With DFT (r2SCAN), we obtain for 6H-perovskite Ba3CaRu2O9 a principal component of the electric field gradient at the calcium site of 0.077 ×10²¹ V/m², a η of the EFG at Ca of 0.00, a magnitude of CQ(Ca) of 0.076 MHz, a highest Ca NQR frequency of 0.016 MHz, a principal component of the electric field gradient at the ruthenium site of -0.30 ×10²¹ V/m² and a η of the EFG at Ru of 0.00.

With r²SCAN+rVV10, we obtain for the (101) surface of Fe4Rh5Cu (P4/mmm) (11.7 Å film) a density of states N(E) averaged over approximately EF ± 0.2 eV of 0.440 states/eV per atom, a spin polarization around the Fermi energy of -46.97 % and a maximum local spin moment of 3.520 μB.

Calculations on Na2In2GeS6 (Cc) with r²SCAN+rVV10 yield an electron density-of-states effective mass of 0.52 m_0, a conduction band effective density of states Nc at 300 K of 9.3e+18 cm⁻³, a gap to the next-higher conduction band of 0.09 eV, a mh of 1.7 m_0, an effective hole mass for density of states calculations of 4.2 m_0 and an effective density of states in the valence band at 300 K of 2.1e+20 cm⁻³.

Calculations on Mg3MnTe4 (P-4m2, tetragonal) with hybrid DFT (HSE06) yield a computed Eg (direct) of 3.34 eV and a computed band gap including spin-orbit coupling of 3.14 eV.

Calculations on LiMg2TcN4 (Pmn2_1, orthorhombic) with DFT (r2SCAN) yield an average Bader volume of Li of 3.3 Å^3, an average Bader volume of Mg of 5.3 Å^3, an average Bader volume of Tc of 11.6 Å^3 and an average Bader volume of N of 18.6 Å^3.

Calculations on cubic MgAu(111) on a hexagonal BN(0001) substrate with r²SCAN+rVV10 with HSE06 band edges (remark: this method failed a lab check: a barrier's change between two metals on one substrate) yield a φBn of 2.62 eV and a φBp of 2.90 eV.

With DFT (r2SCAN), we obtain for Sc6SiTe5 (C2/m, monoclinic) a NN Sc–Si separation of 2.62 Å and a NN Sc–Te separation of 2.92 Å.

With DFT (r2SCAN), we obtain for NiAu2Sn4 (R-3m, rhombohedral) a Ni 3d PDOS at EF (states/eV/Ni atom) of 0.68, an Au 5d PDOS at EF (states/eV/Au atom) of 0.13, a Sn 5s PDOS at EF (states/eV/Sn atom) of 0.11 and a Sn 5p PDOS at EF (states/eV/Sn atom) of 0.38.